Formula, Symmetry, System, Functional, Remark, Result
SrMg5Pd2, Immm, -, r2SCAN meta-GGA, -, field gradient Vzz (Sr) 5.99 ×10²¹ V/m²; field gradient's asymmetry (Sr) 0.09; quadrupole coupling size (Sr) 44.1 MHz; highest NQR line (Sr) 7.35 MHz; field gradient Vzz (Pd) -1.81 ×10²¹ V/m²; field gradient's asymmetry (Pd) 0.27
La6CoRh2Ir, R3, -, r2SCAN meta-GGA, -, wavelength (dip in reflectance) 420 nm; reflectance (dip in reflectance) 49 %
Mn₃SiO₄F₂, Pnma, -, r²SCAN+U shifted to the HSE06 gap, -, refractive index at 589 nm (along a) 1.70; refractive index at 589 nm (along b) 1.70; refractive index at 589 nm (along c) 1.71
CaMnO3, I4/mmm, -, r²SCAN+U, -, "electrons per atom (filled shells, Mn 3d) 4.8; band centre from the valence band top (filled shells, Mn 3d) -4.26 eV; electrons per atom (filled shells, O 2p) 5.1; band centre from the valence band top (filled shells, O 2p) -2.61 eV"
Mg₆Ag₅, Immm, -, r2SCAN meta-GGA, -, width of hyperbolic range 0.00 eV; mean interband ε2 from 800 to 2500 nm 35
Ti2MoNi, P4/mmm, -, r2SCAN meta-GGA, -, wavelength (dip in reflectance) 400 nm; reflectance (dip in reflectance) 53 %
SrCa₂PuSe₄, P2/m, -, r²SCAN+rVV10, -, states at the Fermi level per eV per atom of its element (Sr 4d) 0.16; states at the Fermi level per eV per atom of its element (Ca 3d) 0.14; states at the Fermi level per eV per atom of its element (Pu 6d) 0.42; states at the Fermi level per eV per atom of its element (Pu 5f) 1.10; states at the Fermi level per eV per atom of its element (Se 4p) 0.018
zinc-blende BN, -, S-C pair (SN–CB), r2SCAN meta-GGA, C_B–S_N can rearrange into a lower defect, binding energy (positive if they attract) (C_B(+1) + S_N(+1) → C_B–S_N(+2)) -0.52 eV; binding energy (positive if they attract) (C_B(0) + S_N(+1) → C_B–S_N(+1)) 0.66 eV
Ge(110) covered by OsB₂, -, -, r2SCAN meta-GGA, -, interface energy 1.39 J/m²
CdHfN₂, R3̄m, -, DFT-LDA, without LO-TO splitting, highest zone-center phonon 614 cm-1
Sc8PdGa2, C2/m, -, r2SCAN meta-GGA, -, volume 21.6 Å³/atom
Cs₂GeTe₄, Pnma, -, r²SCAN+rVV10, -, bulk modulus 17 GPa
Sc₄SnO₈, C2/m, -, r2SCAN meta-GGA, -, hole mass (harmonic mean over directions) 3.979 m_e
ScPSe₂S₂, P1̄, -, r²SCAN+rVV10 and r²SCAN, -, electron Frohlich coupling 0.975; electron polaron binding 35 meV; electron polaron mass 1.1 m_e; hole Frohlich coupling 1.10; hole polaron binding 40 meV; hole polaron mass 1.4 m_e
Zr2NiSi2, C2/m, -, r2SCAN meta-GGA, -, mean Bader charge (Zr) 1.44 e; mean Bader charge (Ni) -0.84 e; mean Bader charge (Si) -1.02 e
ordered AlSe₀.₅S₀.₅, P3m1, on the lattice of Ga2SeS, HSE06+D3, -, lowest optical phonon at the zone centre (negative if imaginary) 21.00 cm⁻¹
Mn₂CrO₄, C2/c, at 600 K, r²SCAN+U, -, frequency below which heat is carried (50%) 77 cm-1; frequency below which heat is carried (90%) 227 cm-1
KTlPb2Cl8, P2/m, -, r²SCAN+rVV10, -, energy above hull 65 meV/atom; cohesive energy 3.04 eV/atom; density 4.26 g/cm³; formation energy with spin-orbit coupling -1.319 eV/atom
MgCoGa, P4122, -, r2SCAN meta-GGA, -, density 5.80 g/cm³; energy above competing phases 28 meV/atom; cohesive energy 3.27 eV/atom; states at Fermi level 0.39 per eV per atom
Cs2Dy2SeS3, R-3m, -, r²SCAN+rVV10, 4f moments left out, magnetic moment 0.00 μB/atom
Fe14CoNi, Cmmm, -, r²SCAN + spin-orbit coupling, -, "orbital moments (spins along c, Co) 0.060 μB; orbital moments (spins along c, Ni) 0.062 μB; orbital moments (spins along a, Co) 0.063 μB; orbital moments (spins along a, Ni) 0.061 μB"
Ni₂FeTe₂, P2₁/m, -, r2SCAN meta-GGA, -, formation energy -0.12 eV/atom
AgPuO3, Pnma, -, r2SCAN meta-GGA, -, formation energy -2.14 eV/atom
C11H7N, P21, -, N12-SX, -, calculated smallest direct gap 3.571 eV